Ag8Cu8Hg8CrGe7S32 (space group I-4, tetragonal)
functional: r²SCAN
volume of the conventional unit cell: 2733 Å³
number of atoms in the cell: 128

YNiP2 (space group Pnma, orthorhombic)
functional: r²SCAN
volume of the conventional unit cell: 264.6 Å³
number of formula units Z: 4